Within r2SCAN+U, Ba2MnSi2O7Cl (space group P4bm) is found to have a heat of formation of -3.04 eV/atom.

LiIr4Al3 (space group I4/mmm) was studied in DFT (r2SCAN), where its shear modulus μ equals 134 GPa and its E-modulus equals 335 GPa.

Co3SnTe5 (space group P2/m) was studied in DFT (r2SCAN), where its D(EF) with spin-orbit interaction equals 0.34 per eV per atom.

K2SrMgBi2 (space group Pmc21) was studied in r2SCAN+rVV10, where its energy above the convex hull equals 1 meV/atom, its cohesive energy (E_coh) equals 2.54 eV/atom, its ρ equals 4.80 g/cm3 and its formation energy per atom including spin-orbit coupling equals -0.735 eV/atom.

MgSc2Fe (space group P4/mmm) was studied in DFT (LDA) (remark: doubtful: differences from other cells or methods may come from unequal k-meshes, smearings or other settings), where its VRH shear modulus G equals 33.98 GPa, its Hill Young's modulus EH equals 88.55 GPa, its C11 equals 185.3 GPa, its C12 equals 26.74 GPa, its C13 equals 57.76 GPa and its C33 equals 72.24 GPa.

Within r2SCAN+rVV10, amorphous 77.8HfO2–6.7Ta2O5–11.1ZrO2–4.4La2O3 (mol%) (remark: a learned potential made the glass; this method failed its lab check; its conductivities tend to be low) is found to have an Allen-Feldman thermal conductivity at 300 K of 0.824 W/m-K and a Dth at 300 K of 0.331 mm²/s.

Ta4W (space group I4/m) was studied in hybrid DFT (HSE06), where its near-Fermi-level density of states (DOS, window half-width ≈ 0.2 eV) equals 0.796 states/eV per atom.

Within r2SCAN+SOC, Ta3Ru4Zn (space group R-3m) is found to have a near-Fermi-level density of states (DOS, window half-width ≈ 0.2 eV) of 0.530 states/eV per atom.

Ti2NiCd5 (space group I4/mmm) was studied in DFT-PBEsol, where its lowest optical-branch frequency at the BZ center (negative for an imaginary mode) equals 83.53 cm⁻¹.

Y3CoB7 (space group Cmcm) was studied in DFT (r2SCAN), where its shear modulus μ equals 140 GPa, its E-modulus equals 324 GPa, its Poisson's ratio equals 0.16, its ρ equals 5.32 g/cm3, its bulk modulus equals 158 GPa and its universal anisotropy equals 0.06.

Within r2SCAN with HSE06 band edges, a Sc_i center in B-type scandia (space group C2/m) is found to have a ZPL position for hole capture by a center of charge +2 of 3.80 eV, a relaxation energy E_rel (hole capture, initial charge +2) of 0.78 eV, an average phonon energy for hole capture in charge state +2 of 74 meV, a S (Huang–Rhys, lower bound) for h⁺ capture at q = +2 of 10.6 and a luminescence band maximum for radiative capture of a hole by the defect with charge +2 of 3.02 eV.

Within r2SCAN+rVV10, 1L WSSe (S side down) supported on 1T-TaS2 is found to have an unrelaxed work of separation W_sep of 0.309 J m⁻², an interface distance d of 3.24 angstrom and a work function Φ of the contact of 5.19 eV.

Within DFT (r2SCAN), Zr2InSb3 (space group P-4m2) is found to have a D(EF) with spin-orbit interaction of 0.35 per eV per atom.

CuIn2Ga8 (space group P4/mmm) was studied in DFT (r2SCAN), where its unscreened plasma energy of the conduction electrons equals 7.89 eV, its minimum unscreened ħω_p over polarizations equals 5.66 eV, its lowest bulk plasmon energy equals 13.20 eV, its quasi-static Q_LSPR (−ε1/ε2) at 633 nm equals 1.7, its solar absorptance at zero transmittance equals 14 % and its light transmittance τv of a 10 nm layer equals 13 %.

Bi2Ge2Se5 (space group P-3m1) (orbitals: Bi Ge Se) was studied in r2SCAN+rVV10, where its energy of exfoliation equals 19.0 meV/Å^2, its Bi s-orbital character of the VBM in the freestanding monolayer equals 4 %, its Bi p contribution to the monolayer valence band maximum equals 3 %, its Ge s-orbital character of the VBM in the freestanding monolayer equals 20 %, its Ge p contribution to the monolayer valence band maximum equals 2 % and its Se s-orbital character of the VBM in the freestanding monolayer equals 1 %.

Within DFT (r2SCAN), TiPd3Si3 (space group Pnma) is found to have a ρ of 7.12 g/cm3, a formation energy with respect to competing phases of 189 meV/atom, a cohesive energy (E_coh) of 4.91 eV/atom and an electronic DOS g(EF) of 0.36 per eV per atom.

CsDyS2 (space group R-3m) was studied in r2SCAN+rVV10 and r2SCAN, where its Fröhlich polaron constant α of conduction electrons equals 1.85, its electron polaron binding energy Ep equals 63 meV, its polaronic electron mass equals 0.69 m_0, its Fröhlich electron-phonon coupling parameter for holes equals 2.40, its Eb (hole polaron) equals 81 meV and its hole effective mass including the polaron correction equals 1.4 m_0.

orthorhombic SrZrO3(001) on top of orthorhombic Sr2Nb2O7(010) was studied in r2SCAN+rVV10, where its interfacial work of separation equals 1.09 J m⁻², its minimum interfacial distance equals 2.42 angstrom and its interfacial dipole equals -0.0451 eV.

Within hybrid DFT (HSE06), Sr2CaBiO6 (space group R-3) is found to have a calculated VBM–CBM gap of 0.00 eV.

Within hybrid DFT (HSE06), V2RhGa (space group I4/mmm) is found to have a calculated VBM–CBM gap of 0.00 eV.

A C_O center in BaTa2O6 (barium metatantalate) (space group P-31m) was studied in r2SCAN with HSE06 band edges (remark: further charges may be stable), where its ZPL position for hole capture by a center of charge -1 equals 3.05 eV, its relaxation energy E_rel (hole capture, initial charge -1) equals 1.95 eV, its average phonon energy for hole capture in charge state -1 equals 33 meV, its classical hole capture barrier (q = -1) equals 0.16 eV, its luminescence band maximum for radiative capture of a hole by the defect with charge -1 equals 1.10 eV and its FWHM at 300 K of the luminescence from hole capture by a centre of charge -1 equals 0.80 eV.

CuHg2GaS4 (space group I-4) was studied in DFT (r2SCAN), where its lattice parameter a equals 5.663 angstrom and its lattice constant c equals 10.97 angstrom.

Within r2SCAN and r2SCAN+rVV10, BiGaTe (space group Cm) is found to have a high-frequency dielectric constant of 9.79, an ε_ion of 1.62, a refractive index of 3.13, a birefringence Δn of 0.468, a below-bandgap Fresnel reflectance of 0.266 and an electronic polarizability of 18.6 Å³ per formula unit.

Cu_i migration in Ga2O3 (gallium(III) oxide) (β-phase, q=+2, unpaired electrons: 1) was studied in RPA+ on HSE06's orbitals (remark: this method missed its lab check), where its energy barrier to migration along [0 1 0] equals 0.24 eV.

VS2 (vanadium disulfide) (space group R-3m) was studied in r2SCAN+rVV10, where its ρ equals 3.52 g/cm3.

amorphous 95SiO2–5ZnO (mol%) was studied in r2SCAN+rVV10 (remark: a learned potential made the glass; this method failed its lab check; its conductivities tend to be low), where its κAF at 100 K equals 0.453 W/m-K, its κAF at 150 K equals 0.630 W/m-K, its κAF at 200 K equals 0.754 W/m-K, its κAF at 250 K equals 0.844 W/m-K, its κAF at 400 K equals 1.01 W/m-K and its κAF at 500 K equals 1.06 W/m-K.

Within r2SCAN+rVV10, LiBa2AlS4 (space group P2_1/m) is found to have a barium 5p occupation number per atom of 6.0, a mean energy of the filled barium 5p states measured from the valence band edge of -11.81 eV, an aluminum 3p occupation number per atom of 1.7, a sulfur 3p occupation number per atom of 5.2 and a mean energy of the filled sulfur 3p states measured from the valence band edge of -1.54 eV.

BaH2SiP4O14 (space group P-1) was studied in DFT (r2SCAN), where its nearest-neighbour bond length d(H–O) equals 1.01 angstrom, its nearest-neighbour bond length d(P–O) equals 1.50 angstrom, its nearest-neighbour bond length d(Si–O) equals 1.75 angstrom and its nearest-neighbour bond length d(Ba–O) equals 2.69 angstrom.

A V_Li center in LiBeP (space group P4/nmm) was studied in r2SCAN with HSE06 band edges, where its (−1/0) level relative to the valence band maximum equals 0.03 eV and its (−1/0) level's depth below the conduction band minimum equals 1.74 eV.

Within r2SCAN+rVV10 shifted to the HSE06 gap, SrPrCuTe3 (space group Cmcm) is found to have a refractive index n (λ → ∞) of 2.88, a high-frequency dielectric constant of 8.29, a 589 nm refractive index of 3.33, a long-wavelength birefringence of 0.085, a birefringence Δn at 589 nm of 0.185 and a direct absorption edge (α = 1 μm⁻¹) of 1.62 eV.

Within r2SCAN+rVV10, pyrite-type PdAs2(111) on top of rhombohedral SnSb2Te4(0001) (remark: this method failed a lab check: work of separation) is found to have an interfacial work of separation of 0.81 J m⁻².

Within DFT (r2SCAN), LaPt2ZnGa2 (space group P-3m1) is found to have an average Bader volume of La of 21.8 Å³, an average Bader volume of Pt of 25.0 Å³, an average Bader volume of Zn of 12.7 Å³ and an average Bader volume of Ga of 14.8 Å³.